crystal & space group & system & method & remark & result & expt. \\
\hline
SnO$_{2}$(110)/AuBr(001) heterostructure & - & - & r2SCAN+rVV10 with HSE06 band edges & - & valence band offset ΔE$_{v}$ (positive if lower in AuBr) -2.65 eV; conduction band offset ΔE$_{c}$ (positive if lower in AuBr) -2.31 eV & - \\
ZrSnTeS3 & - & sheet & DFT (LDA) & doubtful & vacuum work function 5.90 eV & - \\
Mg8Al3 & P-1 & - & DFT (r2SCAN) & - & formation energy per atom 0.02 eV/atom & - \\
BaGa$_{2}$Se$_{2}$S$_{2}$ & Cccm, #66 & conduction electrons & r2SCAN with spin–orbit coupling & - & peak thermoelectric power factor per relaxation time at 600 K 9.5 ×10¹⁰ W/(m K² s); peak thermoelectric power factor per relaxation time at 900 K 18 ×10¹⁰ W/(m K² s) & - \\
ScMgZr$_{2}$O & P4/mmm, #123 & - & DFT (r2SCAN) & - & ⟨V$_{Bader}$⟩(Sc) 14.7 Å^3; ⟨V$_{Bader}$⟩(Mg) 6.8 Å^3; ⟨V$_{Bader}$⟩(Zr) 28.9 Å^3; ⟨V$_{Bader}$⟩(O) 11.1 Å^3 & - \\
Ca3Al2Sn2 & Immm & - & DFT (r2SCAN) & - & DOS(E$_{F}$) (with SOC) 0.27 per eV per atom & - \\
MgZnTe2 & P-4m2 & - & r2SCAN+rVV10 and r2SCAN & - & Fröhlich polaron constant α of conduction electrons 0.402; electron polaron binding energy E$_{p}$ 12 meV; m*$_{pol}$ (electron) 0.17 mₑ; hole Fröhlich parameter α$_{h}$ 0.810; polaronic binding energy of a hole 24 meV; average ħω_LO 29 meV & - \\
NaBa$_{4}$Sb$_{3}$O$_{12}$ & Im$\bar{3}$m, #229 & - & r2SCAN0 & - & a-axis lattice constant 8.237 Å & a = 8.221 Å (cubic) \\
NiRhPt$_{2}$ & P4/mmm, #123 & - & r2SCAN with spin–orbit coupling & - & magnetocrystalline anisotropy constant 3.26 MJ/m³; anisotropy field B$_{a}$ 22 T; dimensionless magnetic hardness (κ) 5.53; theoretical (BH)_max 27 kJ/m³; spin magnetization 0.37 T & - \\
FePt$_{2}$Cu & P4/mmm, #123 & - & DFT (r2SCAN) & metallic, and in good metals electrons carry most of the heat & electronic thermal conductivity at 300 K from the Wiedemann–Franz law (PBEsol) 37 W/mK; bulk/shear modulus ratio 2.53; longitudinal sound velocity 4.67 km/s; transverse speed of sound 2.38 km/s; mean sound velocity v$_{m}$ 2.66 km/s; T$_{Debye}$ 332 K; minimum lattice thermal conductivity κ$_{min}$ 0.92 W/mK & - \\
Mg(NO3)2·6H2O & P21/c & - & r2SCAN+rVV10 & - & avg. Bader charge (N) 0.91 e; avg. Bader charge (H) 0.64 e; avg. Bader charge (Mg) 1.79 e; avg. Bader charge (O) -0.94 e & - \\
GdAlO$_{3}$ & Pnma, #62 & - & hybrid DFT (HSE06) & - & computed E$_{gap}$ 5.17 eV & GdAlO3 (orthorhombic, Pnma): band gap = 6.7 eV (film, IPE and XPS) \\
molybdenite (MoS$_{2}$) & P6$_{3}$/mmc, #194 & As$_\text{i}$ defect, under the most favorable growth conditions for the defect & r2SCAN+rVV10 with HSE06 band edges & - & E$_{form}$ (E$_{F}$ at midgap) 4.44 eV & - \\
ScCrPd6 & P4/mmm & - & DFT (r2SCAN) & - & d ln μ/d ln V of the magnetic moment μ 0.55; bulk modulus B 161 GPa & - \\
Co$_{4}$Ni & I4/m, #87 & - & DFT (r2SCAN) & - & average volume per atom 10.7 Å3/atom & - \\
Ta2WMoN4 & Amm2 & - & PET-OMat-S (machine-learned potential) & - & average volume per atom 10.6 Å3/atom & - \\
VCo$_{5}$Ga$_{6}$ & Immm, #71 & (010) plane strained biaxially by +3% & DFT (r2SCAN) & - & electronic density of states near the Fermi level (within about 0.4 eV) 0.477 states/eV per atom; spin polarization ratio near the Fermi energy 10.13 %; maximum local spin moment 1.795 μ_B & - \\
calcite-type GaBO$_{3}$ & - & - & DFT (r2SCAN) & - & computed E$_{gap}$ 5.03 eV & - \\
Gd2CoZnAs2O2 & P-4m2 & - & r2SCAN shifted to the HSE06 gap & - & ordinary refractive index at 589 nm 4.02; index of refraction for c-polarized light (589 nm) 3.07 & - \\
amorphous Si$_{0.581}$N$_{0.419}$:H (26 at.% H, mass density 2.597 g cm⁻³) & - & - & r2SCAN+rVV10 & a learned potential made the glass & modulus of elasticity in tension 152.909 GPa; average bond length 1.875 Å; formation energy -0.483 eV/atom; hydrostatic pressure P 4.908 GPa & - \\
Cr3MnNi12 & P4/mmm & - & DFT (r2SCAN) & - & ω$_{p}$ 3.44 eV; Fermi velocity v$_{F}$ (rms) 2.19 ×10⁵ m/s; ρλ 10.9 ×10⁻¹⁶ Ω m²; lowest plasma frequency ω$_{p}$ 2.87 eV; max. plasma freq. 3.69 eV; ρλ product along the best axis 9.48 ×10⁻¹⁶ Ω m² & - \\
CaCN$_{2}$ & R$\bar{3}$m, #166 & S$_\text{N}$ defect, under the most favorable growth conditions for the defect & r2SCAN with HSE06 band edges & - & formation energy at the VBM for charge state +1 1.80 eV; formation energy at the VBM for charge state 0 4.46 eV; formation energy at the VBM for charge state -1 7.32 eV; formation energy at the VBM for charge state -2 12.28 eV; formation energy at the VBM for charge state -3 17.71 eV & - \\
Hf3ZrGe2 & Fmm2 & - & DFT (r2SCAN) & - & unscreened plasma energy of the conduction electrons 3.71 eV; lowest bare plasma energy over all polarisations 2.81 eV; energy of the lowest plasmon mode 18.29 eV; α$_{s}$ (opaque sample) 48 %; light transmittance τ$_{v}$ of a 10 nm layer 28 %; hyperbolic spectral bandwidth Δ(ħω) 0.00 eV & - \\
Pu$_{4}$Cl$_{5}$F$_{4}$ & I4/m, #87 & - & r2SCAN+U & - & ⟨V$_{Bader}$⟩(Pu) 20.6 Å^3; ⟨V$_{Bader}$⟩(Cl) 24.7 Å^3; ⟨V$_{Bader}$⟩(F) 13.2 Å^3 & - \\
CaIrGa$_{4}$ & Cmcm, #63 & - & DFT (r2SCAN) & - & L* value 83; redness (a*) 0.00; yellowness (b*) 4; CIELAB chroma C* 4 & - \\
Cs$_{2}$NaCoC$_{6}$N$_{6}$ & Fm$\bar{3}$m, #225 & (001) plane strained biaxially by +3.6% & WC & - & computed lowest direct bandgap 4.207 eV & - \\
Fr$_{2}$TlAlH$_{6}$ & Fm$\bar{3}$m, #225 & - & DFT (r2SCAN) & - & ΔE(VB1–VB2) 0.92 eV & - \\
Zr$_{5}$SiSb$_{2}$ & I4/mcm, #140 & - & DFT (r2SCAN) & - & bandgap calculated with spin–orbit coupling (SOC) 0.00 eV & - \\
FeReF$_{7}$ & C222$_{1}$, #20 & - & r2SCAN+U+rVV10 & - & maximum atomic magnetic moment μ$_{max}$ 3.76 μ_B; net magnetization 0.00 T; abs((N_↑ − N_↓)/(N_↑ + N_↓)) at E$_{F}$ 0.00 %; energy of the lowest non-ferromagnetic order relative to the ferromagnetic state -78 meV per magnetic atom & - \\
GaF3 & R-3c & - & DFT (r2SCAN) & - & electron effective mass m* 0.51 mₑ & - \\
C14H14MnN4O4 & Iba2 & - & r2SCAN with spin–orbit coupling & - & magnetocrystalline anisotropy constant 0.023 MJ/m³; magnetocrystalline energy 0.049 meV per magnetic atom & - \\
K$_{2}$Te$_{3}$ & Pnma, #62 & H$_\text{i}$ defect, under the most favorable growth conditions for the defect & r2SCAN+rVV10 with HSE06 band edges & - & E$_{form}$ (E$_{F}$ at midgap) 1.71 eV & - \\